Computed values

NbFeNi2 in P4/mmm, tetragonal by LDA -> E_form -0.27 eV/atom
Li2SnN2 in I-42d, tetragonal by r²SCAN -> shear modulus 50 GPa, Young's modulus 127 GPa
Fe2CoPt in I4/mmm, tetragonal by r²SCAN -> magnetic moment per atom 2.10 μ_B/atom
EuOsO4 in P-1, triclinic by r²SCAN -> partial DOS of Eu 5d states at E_F per eV and Eu atom 0.038, partial DOS of Eu 4f states at E_F per eV and Eu atom 1.60, partial DOS of Os 5d states at E_F per eV and Os atom 0.48, partial DOS of O 2p states at E_F per eV and O atom 0.15
Pb3Bi2S6 in C2/m, (001) surface, ending in S over Pb, from the bulk band edges by HSE06 -> E_vac − E_CBM 4.38 eV
rutile platinic oxide in P42/mnm, tetragonal by HSE06 with spin–orbit coupling -> intrinsic σ/τ along the a axis at 600 K 0.0038 ×10¹⁸ per Ω m s, intrinsic σ/τ along the a axis at 900 K 0.077 ×10¹⁸ per Ω m s, intrinsic electrical conductivity in the c direction divided by the relaxation time at 600 K 0.0023 ×10¹⁸ per Ω m s, intrinsic electrical conductivity in the c direction divided by the relaxation time at 900 K 0.050 ×10¹⁸ per Ω m s
BiCrSe3 in P21/m, monoclinic, evaluated at temperature T = 300 K by r²SCAN+rVV10 -> median mean free path (MFP) of heat-conducting phonons 90 nm, median group velocity of heat-carrying phonons 1.8 km/s, median phonon scattering time for heat-carrying modes 43 ps
SrIn2P2 in R-3m, holes by r²SCAN with spin–orbit coupling (remark: The undoped crystal's own electrons and holes change the coefficient by 10 μV/K or more up to 10¹⁸ per cm³ at 900 K, and the second set's often at heavier doping and lower temperature too. Those values hang on the gap, and on giving electrons and holes the same relaxation time. r2SCAN usually makes a gap too narrow. HSE06 gives these bands a gap of 0.95 eV) -> thermoelectric power at 600 K and a carrier density of 1e+18 cm⁻³ 426 μV K⁻¹, thermoelectric power at 600 K and a carrier density of 1e+19 cm⁻³ 236 μV K⁻¹, thermoelectric power at 600 K and a carrier density of 1e+20 cm⁻³ 88 μV K⁻¹
La3Ta2N5S2 in I4/mmm, tetragonal by r²SCAN -> volume per atom 16.2 A^3/atom
Tl2Te3O7 in P-1 by HSE06 -> volume per atom 19.7 A^3/atom
Mg5O2(AsO4)2 in P-1, triclinic, spin-paired calculation by r²SCAN+U+rVV10 -> calculated band gap 3.43 eV
ScTiRh in P4/nmm, tetragonal by r²SCAN -> Sc 3d PDOS per atom integrated over occupied states 1.9, occupied Sc 3d band center relative to the Fermi level -1.69 eV, Ti 3d PDOS per atom integrated over occupied states 2.8, occupied Ti 3d band center relative to the Fermi level -1.62 eV, Rh 4d PDOS per atom integrated over occupied states 8.4, occupied Rh 4d band center relative to the Fermi level -3.17 eV